Calculated properties

[PET-OMat-S (machine-learned potential)] Y3ScGeBiTe2 [Pm]: unit-cell volume (8 atoms) = 226.4 Å³, volume per atom = 28.30 Å³
[r²SCAN] half-Heusler YNiBi [F-43m]: unit-cell volume = 268.3 Å³, number of formula units Z = 4, volume per atom = 22.36 Å³